RPBE predicts that a (20-25) slab of InP3 (R-3m, rhombohedral) has a surface energy σ of 0.2 J m-2.